When BaSrTi2O6 (P4/mmm) is calculated with PET-OMAD-S (machine-learned potential), the cell volume (10 atoms) is 121.7 Å³.
We ran r2SCAN on Ru2AlGe (P4/mmm) and found that its cell volume is 53.08 Å³, its number of atoms in the cell is 4 and its volume per atom is 13.27 Å³.
We ran PBEsol on ordered CdS<sub>0.5</sub>Se<sub>0.5</sub> (P3m1, #156) and found that its cell volume (4 atoms) is 105.1 Å³.
We ran PBEsol on Zr2CB (P-3m1) and found that its cell volume (Z = 1) is 53.81 Å³ and its volume per atom is 13.45 Å³.